Simulation summary

Q: What does r2SCAN meta-GGA give for RhMg2BiO6 (space group #146)?
A: The ε∞ is 11.9, the ionic permittivity is 6.03, the RI is 3.45, the linear birefringence is 0.148, the below-bandgap Fresnel reflectance is 0.303 and the αel is 21.1 Å³ per formula unit.

Task: estimate the PBEsol+U, on the structure from r²SCAN+U result for β-ferrous molybdate.
Answer: ε∞ 4.39

Q: What does HSE06 hybrid DFT give for HfInAgS4 (space group #74)?
A: The ε∞ is 6.91, the RI is 2.63, the linear birefringence is 0.109, the below-bandgap Fresnel reflectance is 0.202 and the αel is 24.9 Å³ per formula unit.

Task: estimate the HSE06 hybrid DFT result for tetragonal caesium azide.
Answer: ε∞ 2.52, RI 1.59, linear birefringence 0.175, below-bandgap Fresnel reflectance 0.052 and αel 7.02 Å³ per formula unit

Task: estimate the HSE06 hybrid DFT result for NZP-type calcium zirconium phosphate.
Answer: ε∞ 2.74, RI 1.65, linear birefringence 0.003, below-bandgap Fresnel reflectance 0.061 and αel 44.9 Å³ per formula unit

Q: What does HSE06 hybrid DFT give for PtCaGeO6 (space group #163)?
A: The ε∞ is 47.8, the RI is 6.91, the linear birefringence is 6.167, the below-bandgap Fresnel reflectance is 0.558 and the αel is 25.1 Å³ per formula unit.

Task: estimate the HSE06 hybrid DFT result for Cu5Ba2F14 (space group #15).
Answer: ε∞ 2.44, RI 1.56, linear birefringence 0.037, below-bandgap Fresnel reflectance 0.048 and αel 21.5 Å³ per formula unit

Q: What does HSE06 hybrid DFT give for Sb4O5Cl2 (space group #14)?
A: The ε∞ is 4.55, the RI is 2.13, the linear birefringence is 0.097, the below-bandgap Fresnel reflectance is 0.131 and the αel is 27.5 Å³ per formula unit.

Q: What does HSE06 hybrid DFT give for BiScGeO5 (space group C2/c)?
A: The ε∞ is 4.35, the RI is 2.09, the linear birefringence is 0.050, the below-bandgap Fresnel reflectance is 0.124 and the αel is 13.4 Å³ per formula unit.

Task: estimate the HSE06 hybrid DFT result for C4H7CuNO5 (space group P21/c).
Answer: ε∞ 2.55, RI 1.60, linear birefringence 0.052, below-bandgap Fresnel reflectance 0.053 and αel 13.2 Å³ per formula unit

Q: What does r2SCAN meta-GGA give for Li2TeO4 (space group P4122)?
A: The ε∞ is 3.16, the ionic permittivity is 5.49, the RI is 1.78, the linear birefringence is 0.031, the below-bandgap Fresnel reflectance is 0.078 and the αel is 7.55 Å³ per formula unit.

Task: estimate the HSE06 hybrid DFT result for Y3BiO6 (space group R-3).
Answer: ε∞ 4.12, RI 2.03, linear birefringence 0.019, below-bandgap Fresnel reflectance 0.115 and αel 18.9 Å³ per formula unit

Q: What does r2SCAN meta-GGA give for InPt2Zr2Sb (space group #122)?
A: The ε∞ is 16.3, the ionic permittivity is 4.12, the RI is 4.04, the linear birefringence is 0.007, the below-bandgap Fresnel reflectance is 0.364 and the αel is 25.9 Å³ per formula unit.

Q: What does HSE06 hybrid DFT give for titanium(III) bromide (space group #2)?
A: The ε∞ is 4.06, the RI is 2.01, the linear birefringence is 0.239, the below-bandgap Fresnel reflectance is 0.113 and the αel is 13.8 Å³ per formula unit.

Q: What does HSEsol give for Al3BeAs3S (space group #31)?
A: The ε∞ is 7.53, the lowest optical phonon frequency at Γ is 79 cm⁻¹ and the top of the phonon spectrum at Γ with the LO–TO correction applied is 544 cm⁻¹.

Task: estimate the r2SCAN meta-GGA result for inverse spinel magnesium indate (space group #91).
Answer: ε∞ 4.01, ionic permittivity 6.16, RI 2.00, linear birefringence 0.003, below-bandgap Fresnel reflectance 0.112 and αel 10.5 Å³ per formula unit

Task: estimate the DFT (PBEsol) result for Ba3ZnSb2O9 (space group P63/mmc).
Answer: ε∞ 4.43

Task: estimate the r²SCAN and r²SCAN+rVV10 result for PbFCl-type barium fluoride iodide.
Answer: ε∞ 3.54, ionic permittivity 5.17, RI 1.88, linear birefringence 0.038, below-bandgap Fresnel reflectance 0.093 and αel 9.35 Å³ per formula unit

Task: estimate the HSE06 hybrid DFT result for CsGaS2-mC16 (space group C2/c).
Answer: ε∞ 3.60, RI 1.90, linear birefringence 0.217, below-bandgap Fresnel reflectance 0.096 and αel 13.4 Å³ per formula unit

Q: What does r²SCAN and HSE06 give for MnNaP (space group #129)?
A: The ε∞ is 7.29, the ionic permittivity is 4.22, the RI is 2.70, the linear birefringence is 0.447, the below-bandgap Fresnel reflectance is 0.211 and the αel is 9.07 Å³ per formula unit.

Task: estimate the r²SCAN+U and HSE06 result for FePr2BaS5 (space group #140) (remark: has imaginary modes).
Answer: ε∞ 7.89, RI 2.81, linear birefringence 0.760, below-bandgap Fresnel reflectance 0.226, αel 36.2 Å³ per formula unit and highest polar LO phonon frequency 402 cm⁻¹

Q: What does HSE06 hybrid DFT give for lithium hexafluorogermanate (space group #136)?
A: The ε∞ is 2.02, the RI is 1.42, the linear birefringence is 0.012, the below-bandgap Fresnel reflectance is 0.030 and the αel is 5.51 Å³ per formula unit.

Task: estimate the r²SCAN and r²SCAN+rVV10 result for CrCu2S4 (space group #121).
Answer: ε∞ 8.98, ionic permittivity 0.57, RI 3.00, linear birefringence 0.534, below-bandgap Fresnel reflectance 0.250 and αel 23.5 Å³ per formula unit

Q: What does HSE06 hybrid DFT give for Te2SO7 (space group #31)?
A: The ε∞ is 3.90, the RI is 1.97, the linear birefringence is 0.076, the below-bandgap Fresnel reflectance is 0.107 and the αel is 16.0 Å³ per formula unit.

Q: What does r²SCAN+U and HSE06 give for Ni2ScAsO6 (space group R3)?
A: The ε∞ is 4.26, the ionic permittivity is 8.53, the RI is 2.06, the linear birefringence is 0.016, the below-bandgap Fresnel reflectance is 0.121 and the αel is 12.5 Å³ per formula unit.

When K2Pt(CN)6 (phase not stated) is measured, the refractive index is 1.491 (single crystal, least principal value).
Q: What does r2SCAN meta-GGA give for potassium hexacyanoplatinate (space group #162)?
A: The ε∞ is 2.22, the ionic permittivity is 1.10, the RI is 1.49, the linear birefringence is 0.016, the below-bandgap Fresnel reflectance is 0.039 and the αel is 22.0 Å³ per formula unit.

Task: estimate the r²SCAN and r²SCAN+rVV10 result for C7H3KN2O6 (space group #15).
Answer: ε∞ 2.76, ionic permittivity 1.41, RI 1.66, linear birefringence 0.365, below-bandgap Fresnel reflectance 0.062 and αel 19.1 Å³ per formula unit

Task: estimate the r2SCAN meta-GGA result for ScAlF6 (space group Fm-3m) (remark: has imaginary modes).
Answer: ε∞ 2.00, RI 1.41, linear birefringence 0.000, below-bandgap Fresnel reflectance 0.029, αel 6.61 Å³ per formula unit and highest polar LO phonon frequency 751 cm⁻¹

Measurements on In2Se3 (phase not stated) find an electronic permittivity of 9.53.
Task: estimate the HSE06 hybrid DFT result for indium sesquiselenide (space group #44).
Answer: ε∞ 6.66, RI 2.58, linear birefringence 0.036, below-bandgap Fresnel reflectance 0.195 and αel 22.7 Å³ per formula unit

Task: estimate the HSE06 hybrid DFT result for Mn3SiO4F2 (space group #62).
Answer: ε∞ 2.90, RI 1.70, linear birefringence 0.020, below-bandgap Fresnel reflectance 0.067 and αel 11.2 Å³ per formula unit

Task: estimate the HSE06 hybrid DFT result for LiMnO5P (space group #2).
Answer: ε∞ 4.58, RI 2.14, linear birefringence 0.440, below-bandgap Fresnel reflectance 0.132 and αel 10.3 Å³ per formula unit

Q: What does HSE06 hybrid DFT give for V2ZnSrO7 (space group #14)?
A: The ε∞ is 3.62, the RI is 1.90, the linear birefringence is 0.059, the below-bandgap Fresnel reflectance is 0.097 and the αel is 16.4 Å³ per formula unit.